Simulation summary

* CrMnO4 (No. 14): r2SCAN+U magnetic moment 0.00 μB per formula unit
* SnS (No. 11): r2SCAN+rVV10 magnetic moment 0.00 μB per formula unit
* CoK2Ge2O6 (No. 20): PBE+U (remark: another spin order may be lower) magnetic moment 3.00 μB per formula unit
* scheelite-type W2NdNaO8 (No. 82): DFT-r2SCAN (remark: 4f moments left out) magnetic moment 0.00 μB per formula unit